Calculated properties

Task: estimate the r2SCAN and r2SCAN+rVV10 result for As6 Ca5 Sn2 in Pbam.
Answer: highest polar LO phonon frequency 258 cm-1

Q: What does r2SCAN+U+rVV10 and HSE06 give for manganese(II) perrhenate in C2/m?
A: The highest polar LO phonon frequency is 1019 cm-1.

Task: estimate the r²SCAN result for BaAl4O7 in Pmn21.
Answer: highest polar LO phonon frequency 979 cm-1

Q: What does r2SCAN+U and HSE06 give for Cr1 Ga1 Ni1 O4 in Imma?
A: The highest polar LO phonon frequency is 751 cm-1.

Q: What does r2SCAN and r2SCAN+rVV10 give for CsCu3S2 in P-3m1?
A: The highest polar LO phonon frequency is 441 cm-1.

Task: estimate the r²SCAN result for Al11O15N in P1.
Answer: highest polar LO phonon frequency 981 cm-1

Task: estimate the r2SCAN and r2SCAN+rVV10 result for Cd2 Se3 Te1 Zn2 in C2.
Answer: highest polar LO phonon frequency 233 cm-1

Task: estimate the r2SCAN+U and HSE06 result for Mn2 O11 P3 in P$\bar{1}$.
Answer: highest polar LO phonon frequency 1277 cm-1

Q: What does r²SCAN give for AgHf2(PO4)3 in R-3c?
A: The highest polar LO phonon frequency is 1249 cm-1.

Q: What does r²SCAN give for yttrium pentaphosphate in C2/c?
A: The highest polar LO phonon frequency is 1401 cm-1.

Task: estimate the r²SCAN result for calcium selenate in Cmce.
Answer: highest polar LO phonon frequency 956 cm-1

Task: estimate the r²SCAN result for B1 Se3 Tl1 in Cc.
Answer: highest polar LO phonon frequency 660 cm-1

Q: What does r2SCAN and r2SCAN+rVV10 give for defect chalcopyrite zinc indium selenide?
A: The highest polar LO phonon frequency is 239 cm-1.

Task: estimate the r²SCAN result for B3 Ba3 O9 Rh1 in R$\bar{3}$.
Answer: highest polar LO phonon frequency 1296 cm-1

Task: estimate the r²SCAN result for Ga1 Li5 S4 in P2$_1$/m.
Answer: highest polar LO phonon frequency 474 cm-1

Q: What does r²SCAN give for O8 Ti3 Zn2 in P4$_3$32?
A: The highest polar LO phonon frequency is 790 cm-1.

Q: What does r²SCAN give for stephanite (Ag$_5$SbS$_4$)?
A: The highest polar LO phonon frequency is 345 cm-1.

Task: estimate the r²SCAN result for BaLaAgO3 in P21/m.
Answer: highest polar LO phonon frequency 601 cm-1

Task: estimate the r2SCAN+U and HSE06 result for Ge1 In2 Ni1 O6 in R3.
Answer: highest polar LO phonon frequency 678 cm-1

Task: estimate the r2SCAN and r2SCAN+rVV10 result for Rb2PtI6 in Fm-3m (remark: has imaginary modes).
Answer: highest polar LO phonon frequency 184 cm-1

Q: What does r2SCAN and HSE06 give for brannerite-type copper metavanadate in C2/m?
A: The highest polar LO phonon frequency is 988 cm-1.

Q: What does r2SCAN and r2SCAN+rVV10 give for BiSbTe3 in R3m?
A: The highest polar LO phonon frequency is 166 cm-1.

Task: estimate the r²SCAN result for Cu2 S2 Se1 Si1 in Imm2.
Answer: highest polar LO phonon frequency 571 cm-1

Task: estimate the r²SCAN result for O8 S2 Sr1 Zn1 in R$\bar{3}$.
Answer: highest polar LO phonon frequency 1207 cm-1

Task: estimate the r²SCAN result for LiBeBO3 in P-1.
Answer: highest polar LO phonon frequency 1509 cm-1

Q: What does r2SCAN and r2SCAN+rVV10 give for Nb1 P2 S8 in Cmce?
A: The highest polar LO phonon frequency is 637 cm-1.

Task: estimate the r2SCAN+U and HSE06 result for KMnGa$_2$(PO$_4$)$_3$·2H$_2$O in C2/c.
Answer: highest polar LO phonon frequency 3546 cm-1

Q: What does r²SCAN give for Na3Ca2BiO6 in Fddd?
A: The highest polar LO phonon frequency is 561 cm-1.

Q: What does r2SCAN and r2SCAN+rVV10 give for Sr2SnBiP in P21/m?
A: The highest polar LO phonon frequency is 315 cm-1.

Q: What does r²SCAN give for B2 S4 Sr1 in P2$_1$/c?
A: The highest polar LO phonon frequency is 791 cm-1.

Task: estimate the r²SCAN result for yavapaiite-type BaGe(PO$_4$)$_2$.
Answer: highest polar LO phonon frequency 1221 cm-1

Task: estimate the PBEsol+U result for O4 Ta1 Ti1 in I4$_1$md.
Answer: highest polar LO phonon frequency 791 cm-1